Simulation summary

r²SCAN run on Na8SnSi6O18 (space group R-3m) finished: C11 = 211 GPa, C12 = 84.1 GPa, C13 = 65.8 GPa, C33 = 179 GPa, C44 = 51.8 GPa, C14 = 4.4 GPa
r²SCAN run on CuNiS3Sb (space group P212121) finished: C44 = 20.7 GPa, C55 = 33.3 GPa, C66 = 33.4 GPa
r²SCAN run on InNi3Zn2 (space group P4/mmm) finished: C11 = 165 GPa, C12 = 161 GPa, C13 = 142 GPa, C33 = 185 GPa, C44 = 94.4 GPa, C66 = 96.3 GPa
r²SCAN+rVV10 run on C14H11O4Rb (space group C2/c) finished: C11 = 43.2 GPa, C12 = 4.6 GPa, C13 = 8.8 GPa, C22 = 17.0 GPa, C23 = 9.2 GPa, C33 = 30.9 GPa
r²SCAN run on CuF6Se (space group P-1) finished: C24 = -10.1 GPa, C25 = 3.2 GPa, C26 = -3.9 GPa, C34 = 11.7 GPa, C35 = -5.8 GPa, C36 = -5.0 GPa
r²SCAN run on Al7Au3Sm (space group R-3c) finished: C11 = 186 GPa, C12 = 73.8 GPa, C13 = 62.2 GPa, C33 = 247 GPa, C44 = 83.8 GPa, C14 = -1.8 GPa
r²SCAN run on Bi4Ni3 (space group C2/m) finished: C44 = 38.5 GPa, C55 = 34.2 GPa, C66 = 32.5 GPa, C15 = -11.5 GPa, C25 = 0.5 GPa, C35 = 3.7 GPa
r²SCAN+U and HSE06 run on BaCoCuO5Y (space group P4mm) finished: C11 = 264 GPa, C12 = 166 GPa, C13 = 69.7 GPa, C33 = 128 GPa, C44 = 51.1 GPa, C66 = 127 GPa
r²SCAN+U run on LaY3Ti4O12 (space group Pm) finished: C44 = 87.2 GPa, C55 = 73.2 GPa, C66 = 71.7 GPa, C15 = -9.7 GPa, C25 = -6.0 GPa, C35 = 6.5 GPa
r²SCAN+rVV10 run on C2H6N4O (space group P21/c) finished: C46 = 4.8 GPa
r²SCAN+rVV10 run on K2C6O4Br2·2H2O (space group P21/c) finished: C44 = 12.2 GPa, C55 = 9.5 GPa, C66 = 12.2 GPa, C15 = -4.2 GPa, C25 = -2.3 GPa, C35 = -9.0 GPa
r²SCAN+U run on Bi2MnO8Pd3 (space group P-1) finished: C44 = 65.8 GPa, C55 = 58.8 GPa, C66 = 43.7 GPa, C14 = 14.5 GPa, C15 = -11.9 GPa, C16 = -0.8 GPa
r²SCAN run on layered antiperovskite Br3Li7O2 (space group I4/mmm) finished: C11 = 80.4 GPa, C12 = 25.2 GPa, C13 = 24.8 GPa, C33 = 51.6 GPa, C44 = 30.1 GPa, C66 = 38.1 GPa
r²SCAN+U run on SrCa7Mn6Ti2O23 (space group P1) finished: C44 = 91.9 GPa, C55 = 90.6 GPa, C66 = 96.3 GPa, C14 = 1.6 GPa, C15 = -1.6 GPa, C16 = 3.8 GPa
r²SCAN run on Ca2Pd2Si (space group Fdd2) finished: C11 = 105 GPa, C12 = 61.6 GPa, C13 = 48.0 GPa, C22 = 103 GPa, C23 = 47.7 GPa, C33 = 99.7 GPa
r²SCAN run on N2WY (space group Pnma) finished: C44 = 174 GPa, C55 = 120 GPa, C66 = 144 GPa